According to r2SCAN+rVV10, orthorhombic CoMn (Pnma, #62) has a cell volume of 79.97 Å³ and a number of formula units Z of 4. At the PBEsol level, Ru2O3 (Immm) shows a unit-cell volume (10 atoms) of 109.3 Å³. According to PBEsol, orthorhombic TiWP (Pmmn, #59) has a volume of the unit cell (6 atoms) of 87.55 Å³. According to r2SCAN+rVV10, hexagonal Ti$_2$CS (P6$_3$/mmc, #194) has a volume of the unit cell of 99.04 Å³ and a number of atoms in the cell of 8. At the r2SCAN level, tetragonal Y$_2$Pd$_4$InGa$_3$ (P-4m2, #115) shows a cell volume (10 atoms) of 189.4 Å³. At the r2SCANh level, Cs2TiS3 (Cmcm) shows a conventional cell volume of 753.8 Å³, a number of formula units Z of 4 and a volume per atom of 31.41 Å³. According to PET-MAD-S 1.6 (machine-learned potential), antifluorite potassium telluride has a unit cell volume of 542.1 Å³ and a number of formula units Z of 4. At the LAK level, face-centered cubic platinum shows a unit cell volume (4 atoms) of 64.26 Å³ and a volume per atom of 16.06 Å³. According to r2SCAN, orthorhombic Co$_2$Pt$_7$ (Fmmm, #69) has a unit-cell volume (36 atoms) of 523.2 Å³. At the PET-MAD-S 1.6 (machine-learned potential) level, cubic Laves phase Au$_2$Na shows a unit cell volume (24 atoms) of 487.0 Å³. At the r2SCAN level, orthorhombic Ag$_3$Au$_3$Al$_2$ (Pmmm, #47) shows a unit cell volume of 134.2 Å³, a number of formula units Z of 1 and a volume per atom of 16.77 Å³. According to MACE-MPA-0 (machine-learned potential), orthorhombic BaCuAs (Cmcm, #63) has a volume of the unit cell (Z = 4) of 307.7 Å³.